{"compound": "In4PbBi3", "space_group": "I4/mcm", "system": "(213) surface", "method": "r2SCAN", "r2SCAN molecular adsorption energy of H2O [eV]": -0.25}